Computed values

We ran r2SCAN+rVV10 with HSE06 band edges on R-3m Bi2Te2Se(0001) on P63/mmc WSe2(0001) and found that its ΔEv (Bi₂Te₂Se relative to WSe₂) is -0.302 eV and its ΔEc (Bi₂Te₂Se relative to WSe₂) is -1.42 eV.

When a hexagonal CuAlO₂(112̄0)/trigonal SiO₂(101̄0) junction is calculated with r2SCAN+rVV10 with HSE06 band edges, the ΔEv (CuAlO₂ relative to SiO₂) is 2.78 eV and the ΔEc (CuAlO₂ relative to SiO₂) is -1.58 eV.

When a tetragonal SnO₂(100)/tetragonal PdS(101) junction is calculated with r2SCAN+rVV10 with HSE06 band edges, the ΔEv (SnO₂ relative to PdS) is -1.93 eV and the ΔEc (SnO₂ relative to PdS) is 0.04 eV.

We ran r2SCAN+rVV10 with HSE06 band edges on P-4m2 AlInP2(100) [zincblende (110)] on P63/mmc WSe2(0001), fit 2 and found that its ΔEv (AlInP₂ relative to WSe₂) is -0.580 eV and its ΔEc (AlInP₂ relative to WSe₂) is 0.191 eV.

We ran r2SCAN+rVV10 with HSE06 band edges on a brownmillerite-type Ca₂Al₂O₅(010)/tetragonal HfO₂(100) junction and found that its ΔEv (Ca₂Al₂O₅ relative to HfO₂) is 0.42 eV and its ΔEc (Ca₂Al₂O₅ relative to HfO₂) is -0.60 eV.

We ran r2SCAN+rVV10 with HSE06 band edges on an orthorhombic AlGaN₂(100) [wurtzite (11-20)]/monoclinic AlGa₃N₄(010) [wurtzite (11-20)] junction and found that its ΔEv (AlGaN₂ relative to AlGa₃N₄) is -0.27 eV and its ΔEc (AlGaN₂ relative to AlGa₃N₄) is 0.38 eV.

We ran r2SCAN+rVV10 with HSE06 band edges on a SiC(110) [F4̄3m]/cubic BaS(100) junction and found that its ΔEv (SiC relative to BaS) is 0.96 eV and its ΔEc (SiC relative to BaS) is 0.12 eV.

We ran r2SCAN+rVV10 with HSE06 band edges on a cubic NaBr(100)/cubic BaSnO₃(100) junction, fit 2 and found that its ΔEv (NaBr relative to BaSnO₃) is 0.0204 eV and its ΔEc (NaBr relative to BaSnO₃) is 2.77 eV.

When an orthorhombic ZnSb(010)/tetragonal CuGaSe₂(101) junction is calculated with r2SCAN+rVV10 with HSE06 band edges, the ΔEv (ZnSb relative to CuGaSe₂) is 0.46 eV.

We ran r2SCAN+rVV10 with HSE06 band edges on a Ruddlesden-Popper Ba₂ZrS₄(001)/tetragonal AlInAs₂(100) [zincblende (110)] junction, fit 2 and found that its ΔEv (Ba₂ZrS₄ relative to AlInAs₂) is -1.18 eV and its ΔEc (Ba₂ZrS₄ relative to AlInAs₂) is -1.21 eV.

When a tetragonal SnO₂(100)/trigonal CaSb₂O₆(112̄0) junction is calculated with r2SCAN+rVV10 with HSE06 band edges, the ΔEv (SnO₂ relative to CaSb₂O₆) is 0.07 eV and the ΔEc (SnO₂ relative to CaSb₂O₆) is -1.89 eV.

When a cubic KMgF₃(100)/rhombohedral Al₄C₃(0001) junction is calculated with r2SCAN+rVV10 with HSE06 band edges, the ΔEv (KMgF₃ relative to Al₄C₃) is -5.62 eV and the ΔEc (KMgF₃ relative to Al₄C₃) is 2.03 eV.